Simulation summary

Q: What does PET-OMat-S (machine-learned potential) give for Co1 Fe4 Ni2 Pd1 in I4mm?
A: The cell volume V (Z = 2) is 190.3 Å³.

Q: What does PBE give for Hf1 Si4 V1 in Amm2?
A: The cell volume V is 177.5 Å³, the number of formula units Z is 2 and the volume per atom is 14.79 Å³.